HfTa4Fe5 (P4/mmm) by r²SCAN -> bulk elastic modulus 195 GPa
Fe3Co4Ga (P4/mmm) by GGA-PBEsol -> shear modulus G 102 GPa, Young modulus 264 GPa
Sr2Cu2S3 (C2/m), holes by r2SCAN with spin–orbit coupling (remark: The undoped crystal's own electrons and holes change the coefficient by 10 μV/K or more up to 10¹⁸ per cm³ at 900 K, and the second set's often at heavier doping and lower temperature too. Those values hang on the gap, and on giving electrons and holes the same relaxation time. r2SCAN usually makes a gap too narrow. HSE06 gives these bands a gap of 1.84 eV) -> thermoelectric power at room temperature and a carrier density of 1e+18 cm⁻³ 601 uV/K, thermoelectric power at room temperature and a carrier density of 1e+19 cm⁻³ 405 uV/K, thermoelectric power at room temperature and a carrier density of 1e+20 cm⁻³ 221 uV/K, thermoelectric power at room temperature and a carrier density of 1e+21 cm⁻³ 89 uV/K
RbAgRuF6 (P312) by r²SCAN -> magnetization M 0.2 μ_B/atom
YAgAl (P63/mmc) by BEEF-vdW -> average volume per atom 22 Å3/atom
LaCuOS (lanthanum copper oxysulfide) (P4/nmm) by r2SCAN with spin–orbit coupling -> valence-band spin splitting 0.00 meV, k-linear spin-splitting coefficient of the valence band 0.00 eV Å, conduction-band spin splitting Δc 0.00 meV, spin-splitting parameter α of the conduction band 0.00 eV Å
amorphous Fe84B16 by r²SCAN (remark: a learned potential made the glass) -> density 7.413 g/cm³, average CN 12.31, average bond length d_avg 2.498 angstrom, formation energy per atom 0.052 eV atom⁻¹
La3MgAlS7 (P63), La-site Zr by r2SCAN with HSE06 band edges -> zero-phonon line energy E_ZPL for capture of a hole by the defect with charge 0 2.26 eV, dFC (hole capture, initial charge state 0) 0.44 eV, average phonon energy ⟨ħω⟩ for hole trapping at a defect of charge 0 33 meV, HR factor S, lower limit (h⁺ capture, charge state 0) 13.2, classical barrier height Eb for nonradiative h⁺ capture at q = 0 1.90 eV, vertical emission energy for radiative hole capture by the 0 state 1.82 eV
V3Fe5 (Cmmm) by r²SCAN (remark: metallic, and in good metals electrons carry most of the heat) -> Pugh ratio (K/G) 1.45, longitudinal elastic wave velocity (vl) 6.13 km s⁻¹, sound velocity vT (shear mode) 3.67 km s⁻¹, mean sound velocity vm 4.06 km s⁻¹, Debye temperature (ΘD) 524 K, amorphous limit of the lattice thermal conductivity 1.4 W m-1 K-1
Na2PtTe2 (Cmc21) by r2SCAN+rVV10 -> magnetization M 0.0 μ_B/atom
TiN (titanium nitride) (R3m) by r²SCAN (remark: metallic, and in good metals electrons carry most of the heat) -> Pugh ratio (K/G) 1.47, longitudinal elastic wave velocity (vl) 10.1 km s⁻¹, sound velocity vT (shear mode) 6.05 km s⁻¹, mean sound velocity vm 6.70 km s⁻¹, Debye temperature (ΘD) 938 K, amorphous limit of the lattice thermal conductivity 2.7 W m-1 K-1 [observed: TiN (Fm-3m): longitudinal speed of sound 9.4 km/s (Brillouin scattering), transverse speed of sound 5.72 km/s (Brillouin scattering), Debye temperature 650 K]
orthorhombic barium titanate(100), outermost layer half a plane of BaO, subsurface TiO2 by r²SCAN -> surface relaxation Δz of the outer Ba atoms (relative to the slab center, outward positive) -0.08 angstrom, surface relaxation Δz of the outer O atoms (relative to the slab center, outward positive) -0.02 angstrom
SrFeO3 (C2/m) by HSE -> computed Eg (one spin channel) 1.53 eV
Ta8Pt2C7 (P-3m1), (01-16) surface by GGA-PBEsol -> surface energy per unit area 1.8 J m⁻²
ordered GaSe0.75S0.25 (P63mc), vacancy on the Se sublattice, site 2a at 0 0 0.36 by r2SCAN+rVV10 with HSE06 band edges -> luminescence band width at room temperature for capture of a hole by the defect with charge -1 0.35 eV
Gd(SH)2Br (P21/m) by r2SCAN+rVV10 -> effective electron mass in the b direction 0.46 m0, electron effective mass in a direction tilted 18 degrees from the a axis 1.0 m0, effective electron mass at 18° to the ab-plane normal 1.5 m0
HfTaIn4 (P4/mmm) by HSE -> lowest optical phonon frequency at Γ (imaginary shown as negative) 61.56 1/cm
NpIr2B2C (I4/mmm) by r²SCAN -> ε″ (interband, 3 eV) 16, ε″ (interband, 5 eV) 8.0
TiSn3O8 (Immm) by r²SCAN -> magnetization M 0.0 μ_B/atom
LiBaLuO3 (Cmcm) by r²SCAN -> conduction-band density-of-states effective mass 0.66 m0, effective density of states in the conduction band at room temperature 1.4e+19 cm^-3, energy difference between the first and second conduction bands 0.68 eV, hole effective mass mh* 2.6 m0, hole density-of-states effective mass 2.9 m0, effective DOS Nv (T = 300 K) 1.3e+20 cm^-3
LaZnSbO (P4/nmm) by GW (G0W0 from HSE06) -> computed smallest valence-to-conduction band separation at the same k-point 0.89 eV, quasiparticle weight at the valence band maximum 0.80, CBM quasiparticle weight Z 0.80
Zr4NbC5 (I4/mmm) by r²SCAN -> rms displacement of Zr along c at 298 K 0.049 angstrom, rms displacement of Zr perpendicular to c at 298 K 0.048 angstrom, rms displacement of Nb along c at 298 K 0.052 angstrom, rms displacement of Nb perpendicular to c at 298 K 0.069 angstrom, rms displacement of C along c at 298 K 0.060 angstrom, rms displacement of C perpendicular to c at 298 K 0.061 angstrom
BiCdS2Br (C2/m), Cd-site Fe, site 2a at 0 0 0 by r2SCAN with HSE06 band edges -> transition level (4+/+) above Ev 0.46 eV, transition level (4+/+) below Ec 2.12 eV, donor level (+/0) above Ev 1.16 eV, donor level (+/0) below Ec 1.42 eV, acceptor level (0/-) above Ev 2.47 eV, acceptor level (0/-) below Ec 0.11 eV
Cu3Al (Immm) by r²SCAN -> real part of the relative permittivity at 633 nm -11, imaginary permittivity ε″ at 633 nm 3.0
Cu3AsS3 (C2/c) by r²SCAN -> ΔHf -0.2 eV atom⁻¹ [observed: Cu3AsS3 (phase not stated): formation enthalpy -163.9 kJ/mol, or -0.2427 eV/atom (298 K, EMF)]
Ba4BiNSe (I4mm), temperature: 600, bands: hse06, carriers: holes, doping: 19 by perturbation theory (r2SCAN) -> electronic dielectric constant supplied to AMSET 7.5
TiMnRhSn (F-43m), on the lattice of TiMnCoSn by r²SCAN -> lowest optical phonon frequency at Γ (imaginary shown as negative) 243.7 1/cm
VTa3Nb2C3 (P3m1) by DFT-LDA (remark: doubtful) -> DOS near EF (about ±0.2 eV) 0.370 states/eV per atom
BaSrAs (P21/m) by r2SCAN+rVV10 -> saturation magnetisation μ_0M_s 0.010 T, spin polarization P at the Fermi energy 43 %
Au8Ga (I4/mmm) by r²SCAN -> reflectance (λ = 450 nm) 47 %, reflectance (λ = 550 nm) 63 %, reflectance (λ = 633 nm) 82 %, reflectance (λ = 650 nm) 83 %
SrLaNi2Ge4 (Amm2) by r²SCAN -> ε″ (interband, 0.5 eV) 47, ε″ (interband, 0.75 eV) 33, ε″ (interband, 1 eV) 21, ε″ (interband, 1.25 eV) 17, ε″ (interband, 1.5 eV) 15, ε″ (interband, 2 eV) 13
Cd2Hg2SSe3 (P3m1) by MACE-MPA-0 (machine-learned potential) -> average volume per atom 30 Å3/atom